DFT results

RhPb2/AlGaN2(0001)
functional: r²SCAN
interfacial energy: 1.61 J/m2

VB2/Cd2SeTe(001)
functional: r²SCAN
interfacial energy: 1.85 J/m2

NbAl3 on AlP(001)
functional: r²SCAN
interfacial energy: 1.28 J/m2

MoNi3 on AlGaN2(10-10)
functional: r²SCAN
interfacial energy: 1.97 J/m2

Ta2B/Ga2AsP(110)
functional: r²SCAN
interfacial energy: 0.99 J/m2

AuGa2 on O-terminated diamond(111)
functional: r²SCAN
interfacial energy: -3.19 J/m2

PtTe2/Si(110)
functional: r²SCAN
interfacial energy: 0.51 J/m2